First-principles data

Task: estimate the r²SCAN result for Y2MnIr3P4 [P-4m2].
Answer: Fermi-level DOS projected onto Y 4d orbitals (per eV per Y atom) 0.33, Fermi-level DOS projected onto Mn 3d orbitals (per eV per Mn atom) 0.54, Fermi-level DOS projected onto Ir 5d orbitals (per eV per Ir atom) 0.30 and Fermi-level DOS projected onto P 3p orbitals (per eV per P atom) 0.16

Task: estimate the DD-RSH-CAM result for Li incorporated on the Ca sublattice in antiperovskite Ca3SnO.
Answer: (-1/0) level relative to the valence band maximum 0.00 eV and (-1/0) level's depth below the conduction band minimum 0.19 eV